(10-10)-oriented hexagonal La<sub>3</sub>FeAl<sub>3</sub>Si<sub>2</sub> surface [P-62m, no. 189], 6.1 Å film by PBEsol+DMFT => electronic heat capacity coefficient γ 37.125 mJ/(mol K²)
rhombohedral NaRhCl<sub>6</sub> [R-3, no. 148] by PBEsol+DMFT => electronic heat capacity coefficient γ 20.304 mJ/(mol K²)
tetragonal TiGeSe [P4/nmm, no. 129], on the lattice of HfGeSe by PBEsol+DMFT => electronic heat capacity coefficient γ 1.458 mJ/(mol K²)
ZrMnGe, (001)-oriented film, about 14 Å thick (on the ordered crystal's own axes), with Ti for the outermost Zr by PBEsol+DMFT => electronic heat capacity coefficient γ 8.904 mJ/(mol K²)
tetragonal Ni<sub>2</sub>CuAl<sub>4</sub> [I4/mmm, no. 139] by PBEsol+DMFT => electronic heat capacity coefficient γ 7.287 mJ/(mol K²)
tetragonal Ir<sub>5</sub>Co<sub>4</sub> [I4/mmm, no. 139] by PBEsol+DMFT (remark: not the ground state) => electronic heat capacity coefficient γ 49.383 mJ/(mol K²)
tetragonal Zn<sub>9</sub>Ni<sub>2</sub>Au [P4/mmm, no. 123] by PBEsol+DMFT => electronic heat capacity coefficient γ 9.23 mJ/(mol K²)
orthorhombic Co<sub>5</sub>B<sub>2</sub> [Cmmm, no. 65] by PBEsol+DMFT => electronic heat capacity coefficient γ 51.282 mJ/(mol K²)
CoTi<sub>2</sub>Se<sub>4</sub>, (110)-oriented film, about 10 Å thick by PBEsol+DMFT => electronic heat capacity coefficient γ 37.674 mJ/(mol K²)
hexagonal iron monoboride (FeB) [P-6m2, no. 187], +0.75% uniaxial strain along [1-100] by PBEsol+DMFT => electronic heat capacity coefficient γ 2.698 mJ/(mol K²) [lab value: unstrained FeB (Pnma): Sommerfeld coefficient 10.33 mJ/(mol K²)]
tetragonal Co<sub>4</sub>Pt<sub>5</sub>Cd [P4/mmm, no. 123], on the lattice of Co4Pt5Zn by PBEsol+DMFT => electronic heat capacity coefficient γ 141.3 mJ/(mol K²)
tetragonal Rh<sub>5</sub>Pt<sub>4</sub> [I4/mmm, no. 139] by PBEsol+DMFT => electronic heat capacity coefficient γ 43.614 mJ/(mol K²)
cubic NbSeI [F-43m, no. 216] by PBEsol+DMFT => electronic heat capacity coefficient γ 10.701 mJ/(mol K²)
tetragonal chromium disilicide (CrSi2) [I4/mmm, no. 139] by PBEsol+DMFT => electronic heat capacity coefficient γ 0.759 mJ/(mol K²)
trigonal Ta<sub>3</sub>W<sub>4</sub>Mo<sub>2</sub> [P-3m1, no. 164] by PBEsol+DMFT => electronic heat capacity coefficient γ 10.035 mJ/(mol K²)
tetragonal LaPdSi [I4<sub>1</sub>md, no. 109], +0.75% uniaxial strain along [110] by PBEsol+DMFT => electronic heat capacity coefficient γ 4.110 mJ/(mol K²)